Computed values

Formula  Space group  Case  Method  Remark  Result
BaPdO2  #63  -  r2SCAN meta-GGA  -  number of 5p electrons per barium atom in filled states 5.9; centre of gravity of the occupied Ba 5p states with respect to the top of the valence band -12.73 eV; number of 4d electrons per palladium atom in filled states 8.6; centre of gravity of the occupied Pd 4d states with respect to the top of the valence band -3.31 eV; number of 2p electrons per oxygen atom in filled states 5.0; centre of gravity of the occupied O 2p states with respect to the top of the valence band -3.81 eV
HfPdAgAl(110) surface  #216  thickness t = 9.1 Å  optB86b-vdW  doubtful: it includes the strain energy of another functional's geometry  E_surf 1.63 J m⁻²
Gd2Mo2O7(100) surface  #88  a half-occupied layer of O termination above a half-occupied layer of GdMo, a half-occupied layer of O and GdMoO3, from the bulk band edges  r²SCAN+U  -  surface IP 4.10 eV
ordered In0.25Ga0.75P0.25Sb0.5As0.25  #25  uniaxial [001] strain of -2%  HSE06 hybrid DFT  -  lowest q = 0 optical phonon frequency ν_opt (minus sign if imaginary) 58.71 1/cm
CaPd5  #191  -  r2SCAN meta-GGA  -  dimensionless electron–phonon coupling (EPC) strength λ 0.44; percentage of the electron-phonon coupling constant λ from the three lowest branches 40 %; superconducting transition temperature 0.35 K; anisotropic superconducting transition temperature 0.45 K; Tc (McMillan) 0.40 K; superconducting transition temperature from the Allen–Dynes formula 0.41 K
ZnGeAs2  P-4m2  -  r2SCAN meta-GGA  -  main component Vzz of the EFG tensor at Zn -0.79 ×10²¹ V/m²; electric field gradient asymmetry η at the zinc nucleus 0.00; Zn quadrupolar coupling magnitude 2.34 MHz; highest zero-field quadrupole resonance frequency of the Zn nuclei 0.703 MHz; main component Vzz of the EFG tensor at Ge 0.00 ×10²¹ V/m²; main component Vzz of the EFG tensor at As -21.5 ×10²¹ V/m²
BaCu2GeSe4  #152  -  r²SCAN+rVV10  -  mean atoms-in-molecules (AIM) basin volume for Ba 26.6 Å^3; mean atoms-in-molecules (AIM) basin volume for Cu 16.0 Å^3; mean atoms-in-molecules (AIM) basin volume for Ge 16.1 Å^3; mean atoms-in-molecules (AIM) basin volume for Se 30.3 Å^3
ordered Mg0.5Cd0.25Zn0.25S  #121  Li on the Zn site  r²SCAN with HSE06 band edges  -  full width at half maximum of the emission band at 300 K for electron capture at charge 0 0.49 eV
SnSe2/BiI3 heterobilayer  -  -  r²SCAN+rVV10 with HSE06 band edges  -  CBO (SnSe2 − BiI3) -0.399 eV
C20H40CuN6O8  #2  -  r²SCAN+rVV10 shifted to the HSE06 gap  -  RI at 589 nm (vibration direction 23° from b) 1.52; refractive index (589 nm, 5° from c) 1.67; refractive index nearly perpendicular to (100) at a wavelength of 589 nm 1.68
Mg2Ag5In3  #12  -  r2SCAN meta-GGA  -  unscreened Drude ħω_p 6.25 eV; smallest principal value of unscreened ħω_p 5.38 eV; lowest plasmon excitation energy 9.53 eV; plasmonic quality factor −ε1/ε2 at 633 nm 0.78; solar absorptance αs (opaque) 23 %; T_lum (film thickness 10 nm) 17 %
MgZrPdGa  #216  -  rev-vdW-DF2  -  E_form -0.58 eV per atom
hexagonal Pt2B(10-10)/cubic Rb2SnCl6(111) interface  -  -  r²SCAN+rVV10  this method failed a lab check: work of separation  ideal work of separation 0.37 J m⁻²
CsCeTiS4  #11  -  r²SCAN+rVV10 shifted to the HSE06 gap  -  direct absorption onset at α = 1 μm⁻¹ 3.19 eV; theoretical energy difference ΔE (absorption onset minus band gap) 0.02 eV; direct absorption onset at α = 10 μm⁻¹ 4.94 eV; optical absorption coefficient for vertical transitions at a wavelength of 589 nm 0.00 per μm; theoretical maximum power conversion efficiency of a 0.5 μm thick solar cell from direct absorption 1.8 %
crystalline HfScN2 gate on a-HfO2, with 4.5 interfacial O atoms per nm²  -  -  r²SCAN with HSE06 band edges  a learned potential made the glass; doubtful  EF − Ev at the interface 3.551 eV
Ti3Ru4Al  Pmmm  neutral Ru-on-Al antisite, 32-atom cell  DFT (PBEsol)  doubtful: the average over energy may be far from the value at the Fermi level itself, and can even change the other way  average DOS within approximately ±0.4 eV of the Fermi level 0.393 states/eV per atom
tetradymite (Bi2Te2S)  -  Ce on the Bi site  r²SCAN+rVV10 with HSE06 band edges  further charges may be stable  (+1/0) CTL above the VBM 0.12 eV; (+1/0) CTL below the CBM 0.66 eV
Na2MgPt2O6  #12  -  HSE06 hybrid DFT  -  theoretical bandgap 3.70 eV
Y2Sc2Si2N  #139  -  DFT-LDA  -  average DOS within approximately ±0.2 eV of the Fermi level 0.765 states/eV per atom
TiNi2Rh  P4/mmm  -  r2SCAN meta-GGA  -  magnetization M 0.18 μB/atom
CoTeBr  #160  -  r²SCAN+rVV10  -  electron eff. mass (ab plane) 0.72 mₑ; electron effective mass along c 1.2 mₑ
SnInPSe  #156  -  r²SCAN+rVV10  -  conduction-band effective mass 0.08 mₑ
KLi2Ga2Ge2  R-3m  -  r2SCAN meta-GGA  -  volume-normalised absorption cross-section of a small spherical particle in water over 400–700 nm 9.9 μm²/μm³; volume-normalised absorption cross-section of a small spherical particle in water over 700–1350 nm 2.4 μm²/μm³
Nb3Ge2  #127  -  r2SCAN meta-GGA  -  electron-phonon resistivity at 300 K 64.0 μΩ·cm